Computed values

r²SCAN gives SrMgZnSi<sub>2</sub> (No. 119) an energy above the hull (EAH) of 25 meV/atom, a cohesive energy of 3.22 eV/atom, an electronic density of states at the Fermi level N(E<sub>F</sub>) of 0.18 per eV per atom, a bare Sommerfeld coefficient of 2.10 mJ/(mol K²) and a mass density of 3.75 g/cc.

r²SCAN predicts that Na<sub>2</sub>SrBiF<sub>8</sub> (No. 47) has an energy above the hull (EAH) of 80 meV/atom, a cohesive energy of 4.07 eV/atom, an electronic density of states at the Fermi level N(E<sub>F</sub>) of 0.20 per eV per atom, a bare Sommerfeld coefficient of 5.6 mJ/(mol K²), a mass density of 4.78 g/cc and an E<sub>form</sub> (SOC) of -2.916 eV/atom.

PBEsol+DMFT predicts that Ti<sub>2</sub>IrAl<sub>3</sub> (No. 65) has a linear specific heat coefficient γ of 12.066 mJ/(mol K²).

r²SCAN gives MnCoB (No. 62) an energy above the hull (EAH) of 56 meV/atom, a cohesive energy of 5.04 eV/atom, an electronic density of states at the Fermi level N(E<sub>F</sub>) of 0.48 per eV per atom, a bare Sommerfeld coefficient of 3.39 mJ/(mol K²) and a mass density of 7.24 g/cc.

r²SCAN predicts that Y3TiFe8 (R3m) has an energy above the hull (EAH) of 47 meV/atom, a cohesive energy of 4.55 eV/atom, an electronic density of states at the Fermi level N(E<sub>F</sub>) of 0.47 per eV per atom, a bare Sommerfeld coefficient of 13.4 mJ/(mol K²) and a mass density of 6.66 g/cc.

r²SCAN predicts that non-crystalline zirconium-phosphorus (78 at.% Zr and 22 at.% P) (remark: a learned potential made the glass) has a density of states N(E<sub>F</sub>) of 0.84 per eV per atom and a bare linear-in-T coefficient of the electronic specific heat of 2.4 ×10⁻⁴ k_B/K per atom.

PBEsol+DMFT gives CoIrPt<sub>2</sub>Cu<sub>2</sub> (No. 12) a linear specific heat coefficient γ of 62.76 mJ/(mol K²).

r²SCAN predicts that Sc<sub>4</sub>HfAg (No. 123) has an energy above the hull (EAH) of 81 meV/atom, a cohesive energy of 4.24 eV/atom, an electronic density of states at the Fermi level N(E<sub>F</sub>) of 1.22 per eV per atom, a bare Sommerfeld coefficient of 17.28 mJ/(mol K²), a mass density of 5.65 g/cc and an E<sub>form</sub> (SOC) of -0.022 eV/atom.

r2SCAN+rVV10 predicts that ordered W<sub>0.5</sub>Mo<sub>0.5</sub>Se<sub>1.5</sub>S<sub>0.5</sub> (No. 187) has a S<sub>vib</sub> at 50 K of 6.3 J/(mol K), a S<sub>vib</sub> at 100 K of 23.1 J/(mol K), a S<sub>vib</sub> at 200 K of 57.0 J/(mol K), a S<sub>vib</sub> at 298 K of 82.5 J/(mol K), a S<sub>vib</sub> at 600 K of 132.0 J/(mol K) and a S<sub>vib</sub> at 1000 K of 169.5 J/(mol K).

r²SCAN predicts that TiMo (No. 65) has a softest optical mode frequency at q = 0 (negative if unstable) of 168.7 cm^-1, a directionally averaged linear coefficient of thermal expansion (CTE) at 300 K of 7.828 ppm/°C, a mean Gruneisen parameter ⟨γ⟩ (300 K) of 1.720, a molar heat capacity at constant pressure and 300 K of 48.62 J/(mol K) and an absolute entropy at 298.15 K of 61.50 J/(mol K).

PBEsol+DMFT gives a Ti<sub>2</sub>CoAl(11-20) slab (No. 160) (t<sub>film</sub> = 4.3 Å) a linear specific heat coefficient γ of 22.740 mJ/(mol K²).

PBEsol+DMFT predicts that Pb<sub>2</sub>CrO<sub>4</sub> (No. 139) has a linear specific heat coefficient γ of 38.892 mJ/(mol K²).

r²SCAN predicts that CdBe<sub>2</sub>Se<sub>3</sub> (No. 43) has a S<sub>vib</sub> at 50 K of 20.4 J/(mol K), a S<sub>vib</sub> at 100 K of 58.2 J/(mol K), a S<sub>vib</sub> at 200 K of 123.6 J/(mol K), a S<sub>vib</sub> at 298 K of 172.2 J/(mol K), a S<sub>vib</sub> at 600 K of 268.8 J/(mol K) and a S<sub>vib</sub> at 1000 K of 343.8 J/(mol K).

PBEsol+DMFT predicts that Ru<sub>4</sub>FeAl<sub>3</sub> (No. 123) has a linear specific heat coefficient γ of 24.448 mJ/(mol K²).

PBEsol+DMFT gives CoPtCu (No. 12) a linear specific heat coefficient γ of 56.94 mJ/(mol K²).

r²SCAN gives Pd<sub>15</sub>Sn<sub>4</sub>Sb (No. 123) an energy above the hull (EAH) of 7 meV/atom, a cohesive energy of 4.33 eV/atom, an electronic density of states at the Fermi level N(E<sub>F</sub>) of 0.17 per eV per atom, a bare Sommerfeld coefficient of 8.2 mJ/(mol K²), a mass density of 11.34 g/cc and an E<sub>form</sub> (SOC) of -0.472 eV/atom.

r2SCAN+rVV10 predicts that La<sub>6</sub>SnSb<sub>5</sub> (No. 12) has an energy above the hull (EAH) of 55 meV/atom, a cohesive energy of 4.94 eV/atom, an electronic density of states at the Fermi level N(E<sub>F</sub>) of 0.53 per eV per atom, a bare Sommerfeld coefficient of 14.9 mJ/(mol K²), a mass density of 6.20 g/cc and an E<sub>form</sub> (SOC) of -1.379 eV/atom.

r²SCAN predicts that SrRh<sub>2</sub>Ga<sub>2</sub>B (No. 123) has an energy above the hull (EAH) of 99 meV/atom, a cohesive energy of 4.71 eV/atom, an electronic density of states at the Fermi level N(E<sub>F</sub>) of 0.51 per eV per atom, a bare Sommerfeld coefficient of 7.26 mJ/(mol K²) and a mass density of 7.30 g/cc.

r²SCAN predicts that Ba<sub>2</sub>AuAl<sub>7</sub> (No. 115) has an energy above the hull (EAH) of 35 meV/atom, a cohesive energy of 3.62 eV/atom, an electronic density of states at the Fermi level N(E<sub>F</sub>) of 0.36 per eV per atom, a bare Sommerfeld coefficient of 8.5 mJ/(mol K²), a mass density of 4.71 g/cc and an E<sub>form</sub> (SOC) of -0.363 eV/atom.

r2SCAN+rVV10, harmonic predicts that CaCdZn2Se4 (I-42m) has a band-edge frequency ratio f<sub>upper</sub>/f<sub>lower</sub> of the first phononic bandgap calculated with r2SCAN (1 if no gap exists) of 1.04, a r2SCAN-calculated energy of zero-point motion of 26.4 meV/atom and a phonon entropy at 298 K calculated with r2SCAN of 314.4 J/(mol K).

PBEsol+DMFT predicts that TaMn<sub>2</sub>P<sub>2</sub> (No. 139) (lattice fixed to that of ZrMn<sub>2</sub>P<sub>2</sub>) has a linear specific heat coefficient γ of 15.460 mJ/(mol K²).

r²SCAN predicts that Zr<sub>3</sub>OsCu (No. 63) has an energy above the hull (EAH) of 14 meV/atom, a cohesive energy of 6.13 eV/atom, an electronic density of states at the Fermi level N(E<sub>F</sub>) of 0.80 per eV per atom, a bare Sommerfeld coefficient of 9.40 mJ/(mol K²), a mass density of 9.43 g/cc and an E<sub>form</sub> (SOC) of -0.310 eV/atom.

r2SCAN+rVV10, harmonic predicts that Ca<sub>2</sub>ZnSe<sub>3</sub> (No. 9) has a band-edge frequency ratio f<sub>upper</sub>/f<sub>lower</sub> of the first phononic bandgap calculated with r2SCAN (1 if no gap exists) of 1, a r2SCAN-calculated energy of zero-point motion of 27.4 meV/atom and a phonon entropy at 298 K calculated with r2SCAN of 222.6 J/(mol K).

r2SCAN+U+rVV10 gives VNICl<sub>3</sub> (No. 2) a S<sub>vib</sub> at 50 K of 30.0 J/(mol K), a S<sub>vib</sub> at 100 K of 72.0 J/(mol K), a S<sub>vib</sub> at 200 K of 139.8 J/(mol K), a S<sub>vib</sub> at 298 K of 188.4 J/(mol K), a S<sub>vib</sub> at 600 K of 283.8 J/(mol K) and a S<sub>vib</sub> at 1000 K of 358.2 J/(mol K).

r²SCAN gives NiAs-type CrTe (No. 194) an isochoric heat capacity C<sub>V</sub> at T = 50 K of 22.0 J/(mol K), an isochoric heat capacity C<sub>V</sub> at T = 100 K of 38.8 J/(mol K), an isochoric heat capacity C<sub>V</sub> at T = 200 K of 46.6 J/(mol K), an isochoric heat capacity C<sub>V</sub> at T = 298 K of 48.4 J/(mol K), an isochoric heat capacity C<sub>V</sub> at T = 600 K of 49.6 J/(mol K) and an isochoric heat capacity C<sub>V</sub> at T = 1000 K of 49.8 J/(mol K).

r²SCAN predicts that Cu<sub>6</sub>InO<sub>8</sub> (No. 225) has a S<sub>vib</sub> at 50 K of 16 J/(mol K), a S<sub>vib</sub> at 100 K of 66 J/(mol K), a S<sub>vib</sub> at 200 K of 184 J/(mol K), a S<sub>vib</sub> at 298 K of 290 J/(mol K), a S<sub>vib</sub> at 600 K of 516 J/(mol K) and a S<sub>vib</sub> at 1000 K of 700 J/(mol K).

r²SCAN gives GdCuO<sub>3</sub> (No. 167) a S<sub>vib</sub> at 50 K of 10.5 J/(mol K), a S<sub>vib</sub> at 100 K of 32.5 J/(mol K), a S<sub>vib</sub> at 200 K of 76.0 J/(mol K), a S<sub>vib</sub> at 298 K of 112.5 J/(mol K), a S<sub>vib</sub> at 600 K of 190.0 J/(mol K) and a S<sub>vib</sub> at 1000 K of 251.0 J/(mol K).

r²SCAN gives Sr<sub>2</sub>PdZn<sub>2</sub> (No. 12) an energy above the hull (EAH) of 8 meV/atom, a cohesive energy of 2.55 eV/atom, an electronic density of states at the Fermi level N(E<sub>F</sub>) of 0.59 per eV per atom, a bare Sommerfeld coefficient of 6.95 mJ/(mol K²) and a mass density of 5.24 g/cc.

PBEsol+DMFT gives CdPtPd<sub>2</sub> (No. 123) a linear specific heat coefficient γ of 6.388 mJ/(mol K²).

r²SCAN gives BaSrCuGe<sub>2</sub>Si (No. 69) an energy above the hull (EAH) of 6 meV/atom, a cohesive energy of 3.94 eV/atom, an electronic density of states at the Fermi level N(E<sub>F</sub>) of 0.16 per eV per atom, a bare Sommerfeld coefficient of 2.28 mJ/(mol K²) and a mass density of 5.14 g/cc.

r2SCAN, harmonic gives Li<sub>3</sub>Pt<sub>4</sub>Ge (No. 229) a band-edge frequency ratio f<sub>upper</sub>/f<sub>lower</sub> of the first phononic bandgap calculated with r2SCAN (1 if no gap exists) of 1.28, a r2SCAN-calculated energy of zero-point motion of 44.2 meV/atom and a phonon entropy at 298 K calculated with r2SCAN of 240.0 J/(mol K).

PET-MAD, harmonic, on a structure that the potential relaxed and DFT didn't gives PtAu<sub>2</sub>MoO<sub>6</sub> (No. 13) a first phononic band gap edge ratio from a machine-learned interatomic potential (upper/lower, 1 when there is no gap) of 1.02, a ZPE (MLIP) of 64.4 meV/atom and a harmonic lattice entropy at 298 K from ML force field phonons of 238 J/(mol K).